First-principles data

r2SCAN run on Ti3 Zn1 in Pm-3n, cubic finished: cell volume = 127.7 Å³, number of formula units Z = 2